Simulation summary

At the DFT code (r²SCAN) level, 10^19.4 cm⁻³ Na-doped ZnTe from growth at 300 °C and anion share 1 shows a log10 of the p-type carrier density in 1/cm³ of 18.38, a log10 of the number of compensating elementary charges per cm³ of 15.52 and a chemical potential excess over saturation of 0.474 eV. At the VASP (PBEsol with hybrid band edges) level, 10^16 cm⁻³ Na-doped CuBr from growth at 350 °C and anion share 0.7 shows a log10 of the p-type carrier density in 1/cm³ of 16.05, an acceptor level E_A of 0.238 eV, a log10 of the number of compensating elementary charges per cm³ of 20.02, a log10 concentration at the solubility limit (at./cm³) of 18.95 and a chemical potential excess over saturation of -0.364 eV. According to HSE06 defect energies in mass action, a solid solution of 50 mol% WS₂ in MoS₂, Nb-doped at a level of 10^20.63 cm⁻³, grown under hydrogen (10^−3.5 bar, 900 °C, anion share 0.85) and thermally annealed at 425 °C (remark: hydrogen from H2 or its compound with the anion, whichever gives it the lower chemical potential) has a log10 of the p-type carrier density in 1/cm³ of 20.63, a log10 concentration at the solubility limit (at./cm³) of 20.52 and a chemical potential excess over saturation of 0.0681 eV. According to our DFT code (r²SCAN), CdTe, doped with 10^17.3 cm⁻³ P, grown at 600 °C with anion share 0.1 has a log10 of the p-type carrier density in 1/cm³ of 17.24, an acceptor level E_A of 0.0498 eV, a log10 of the number of compensating elementary charges per cm³ of 13.46 and a chemical potential excess over saturation of -0.684 eV. According to VASP (PBEsol with hybrid band edges), a crystal of GaP with zinc doping of 10^18.75 per cm³, thermally annealed at 350 °C following 850 °C growth at anion share 0.5 under hydrogen at 10^−3.5 bar has a log10 of the p-type carrier density in 1/cm³ of 18.63, an acceptor level E_A of 0.0451 eV, a log10 of the number of compensating elementary charges per cm³ of 16.85 and a chemical potential excess over saturation of -0.259 eV. According to our DFT code (r²SCAN), 4H-SiC, doped with 10^17.8 cm⁻³ Al, grown at 1875 °C with anion share 1 and 10^−3.5 bar of hydrogen (remark: hydrogen from H2 or its compound with the anion, whichever gives it the lower chemical potential) has a log10 of the p-type carrier density in 1/cm³ of 17.31, an acceptor level E_A of 0.160 eV, a log10 of the number of compensating elementary charges per cm³ of 12.31 and a chemical potential excess over saturation of -1.76 eV. According to VASP (PBEsol), 10^17.05 cm⁻³ Zn-doped GaAs from growth at 800 °C and anion share 0.7 has a log10 of the p-type carrier density in 1/cm³ of 17.05, a log10 of the number of compensating elementary charges per cm³ of 14.54, a log10 concentration at the solubility limit (at./cm³) of 20.78 and a chemical potential excess over saturation of -1.38 eV. According to VASP (PBEsol with hybrid band edges), boron-doped silicon grown at 1200 °C with a dopant concentration of 10^20.02 cm⁻³ has a log10 of the p-type carrier density in 1/cm³ of 20.02, an acceptor level E_A of 0.0274 eV, a log10 concentration at the solubility limit (at./cm³) of 19.95 and a chemical potential excess over saturation of 0.0394 eV. At the DFT code (r²SCAN) level, SnS (Na doping 10^19.43/cm³, Pb doping 10^19.4/cm³, growth temp. 300°C, anion share 1) shows a log10 of the p-type carrier density in 1/cm³ of 19.59, a log10 concentration at the solubility limit (at./cm³) of 20.09 and a chemical potential excess over saturation of -0.168 eV. At the VASP (PBEsol with hybrid band edges) level, 10^17.4 cm⁻³ Be-doped BAs from growth at 830 °C and anion share 0.8 shows a log10 of the p-type carrier density in 1/cm³ of 17.31, an acceptor level E_A of 0.0474 eV, a log10 concentration at the solubility limit (at./cm³) of 19.04 and a chemical potential excess over saturation of -0.710 eV. At the HSE (33% exact exchange) defect energies in mass action level, 10^19.9 cm⁻³ Na-doped SnSe from growth at 500 °C and anion share 1 shows a log10 of the p-type carrier density in 1/cm³ of 19.90, a log10 of the number of compensating elementary charges per cm³ of 16.76, a log10 concentration at the solubility limit (at./cm³) of 19.61 and a chemical potential excess over saturation of 0.100 eV. At the VASP (PBEsol) level, a solid solution of 20 mol% InP in GaP, Mg-doped at a level of 10^17.6 cm⁻³, grown under hydrogen (10^−1 bar, 720 °C, anion share 1) and thermally annealed at 550 °C shows a log10 of the p-type carrier density in 1/cm³ of 17.54, an acceptor level E_A of 0.0380 eV and a chemical potential excess over saturation of 0.107 eV. According to VASP (PBEsol with hybrid band edges), a crystal of AlP with beryllium doping of 10^17.23 per cm³, thermally annealed at 550 °C following 650 °C growth at anion share 0.57 under hydrogen at 10^−1 bar has a log10 of the p-type carrier density in 1/cm³ of 15.85, a log10 of the number of compensating elementary charges per cm³ of 16.89 and a chemical potential excess over saturation of -0.273 eV. At the VASP (PBEsol) level, 10^18.63 cm⁻³ Na-doped SnS from growth at 300 °C and anion share 1 shows a log10 of the p-type carrier density in 1/cm³ of 19.02 and a chemical potential excess over saturation of -0.330 eV. According to our DFT code (r²SCAN), Zn-doped CuInSe₂ (10^18 cm⁻³) grown at 400 °C with an anion share of 1 and a Cu share of 1 has a log10 of the p-type carrier density in 1/cm³ of 21.07, an acceptor level E_A of 0.0386 eV, a log10 of the number of compensating elementary charges per cm³ of 18.27 and a chemical potential excess over saturation of -0.464 eV. According to VASP (PBEsol), 10^16.55 cm⁻³ P-doped CdTe from growth at 450 °C and anion share 1 has a log10 of the p-type carrier density in 1/cm³ of 16.60, an acceptor level E_A of 0.0498 eV, a log10 concentration at the solubility limit (at./cm³) of 14.88 and a chemical potential excess over saturation of 0.240 eV. At the DFT code (r²SCAN) level, 10^19.9 cm⁻³ Al-doped Si after growth at 960 °C in 10^−3.5 bar of hydrogen followed by an anneal at 400 °C shows a log10 of the p-type carrier density in 1/cm³ of 19.90, a log10 concentration at the solubility limit (at./cm³) of 19.46 and a chemical potential excess over saturation of 0.168 eV. At the DFT code (r²SCAN) level, 10^18.43 cm⁻³ Cd-doped GaSb from growth at 700 °C and anion share 0.9 shows a log10 of the p-type carrier density in 1/cm³ of 18.45, an acceptor level E_A of 0.0120 eV, a log10 concentration at the solubility limit (at./cm³) of 20.32 and a chemical potential excess over saturation of -0.666 eV. At the DFT code (r²SCAN) level, 10^19.65 cm⁻³ Be-doped GaSb from growth at 700 °C and anion share 0.73 shows a log10 of the p-type carrier density in 1/cm³ of 19.65, an acceptor level E_A of 0.00997 eV and a chemical potential excess over saturation of -0.498 eV. At the DFT code (r²SCAN) level, 10^19.7 cm⁻³ Na-doped SnO from growth at 400 °C and anion share 1 shows a log10 of the p-type carrier density in 1/cm³ of 19.72, a log10 concentration at the solubility limit (at./cm³) of 19.53 and a chemical potential excess over saturation of 0.0426 eV. At the HSE (33% exact exchange) defect energies in mass action level, a solid solution of 45 mol% InP in GaP, Be-doped at a level of 10^18.27 cm⁻³, grown under hydrogen (10^−1 bar, 1000 °C, anion share 0.55) and thermally annealed at 475 °C shows a log10 of the p-type carrier density in 1/cm³ of 18.17 and a log10 of the number of compensating elementary charges per cm³ of 14.66. At the VASP (PBEsol) level, ZnTe, doped with 10^19.3 cm⁻³ As and 10^18.8 cm⁻³ Cl, grown at 1000 °C with anion share 0.25 shows a log10 of the p-type carrier density in 1/cm³ of 19.16, a log10 concentration at the solubility limit (at./cm³) of 20.47 and a chemical potential excess over saturation of 0.224 eV. According to VASP (PBEsol with hybrid band edges), a solid solution of 40 mol% ZnSe in ZnTe, N-doped at a level of 10^19.5 cm⁻³, grown under hydrogen (10^0 bar, 500 °C, anion share 0) and thermally annealed at 450 °C has a log10 of the p-type carrier density in 1/cm³ of 18.19, a log10 concentration at the solubility limit (at./cm³) of 18.47 and a chemical potential excess over saturation of 0.159 eV. According to HSE (33% exact exchange) defect energies in mass action, 10^20.15 cm⁻³ Zn-doped GaSb from growth at 700 °C and anion share 0.85 has a log10 of the p-type carrier density in 1/cm³ of 20.15, a log10 of the number of compensating elementary charges per cm³ of 18.03 and a chemical potential excess over saturation of -0.265 eV. At the DFT code (r²SCAN) level, 4H-SiC, doped with 10^17 cm⁻³ Ga, grown at 1425 °C with anion share 0.8 shows a log10 of the p-type carrier density in 1/cm³ of 16.60 and a log10 concentration at the solubility limit (at./cm³) of 18.71. According to our DFT code (r²SCAN), MoS2 with 5% WS2, doped with 10^16.8 cm⁻³ Ta, grown at 950 °C with anion share 1 and 10^−4 bar of hydrogen, annealed at 675 °C (remark: hydrogen from H2 or its compound with the anion, whichever gives it the lower chemical potential) has a log10 of the p-type carrier density in 1/cm³ of 16.69, a log10 concentration at the solubility limit (at./cm³) of 20.53 and a chemical potential excess over saturation of -1.39 eV. At the VASP (PBEsol with hybrid band edges) level, gallium-doped germanium grown at 800 °C with a dopant concentration of 10^19.75 cm⁻³ shows a log10 of the p-type carrier density in 1/cm³ of 19.75, an acceptor level E_A of 0.00817 eV and a chemical potential excess over saturation of -0.507 eV. At the VASP (PBEsol with hybrid band edges) level, gallium-doped silicon grown at 600 °C with a dopant concentration of 10^20.12 cm⁻³ shows a log10 of the p-type carrier density in 1/cm³ of 20.10, a log10 concentration at the solubility limit (at./cm³) of 18.55 and a chemical potential excess over saturation of 0.568 eV. According to our DFT code (r²SCAN), GaP, doped with 10^19 cm⁻³ Be, grown at 1000 °C with anion share 0.4 has a log10 of the p-type carrier density in 1/cm³ of 19.00, an acceptor level E_A of 0.0392 eV, a log10 of the number of compensating elementary charges per cm³ of 12.48 and a chemical potential excess over saturation of -0.657 eV. At the HSE (33% exact exchange) defect energies in mass action level, 10^19.8 cm⁻³ Be-doped GaAs from growth at 800 °C and anion share 0.55 shows a log10 of the p-type carrier density in 1/cm³ of 19.80, a log10 concentration at the solubility limit (at./cm³) of 20.05 and a chemical potential excess over saturation of -0.113 eV. According to VASP (PBEsol with hybrid band edges), CuI–CuBr mixed crystal with 35% CuBr and Li impurities at a density of 10^19.25 cm⁻³ (growth conditions: 250 °C, anion share 1) has a log10 of the p-type carrier density in 1/cm³ of 18.64, an acceptor level E_A of 0.181 eV and a log10 of the number of compensating elementary charges per cm³ of 17.61. According to our DFT code (r²SCAN), Be-doped CuGaS₂ (10^20.08 cm⁻³) grown at 950 °C with an anion share of 0.95 and a Cu share of 1 has a log10 of the p-type carrier density in 1/cm³ of 20.95, a log10 of the number of compensating elementary charges per cm³ of 17.33 and a chemical potential excess over saturation of -0.333 eV.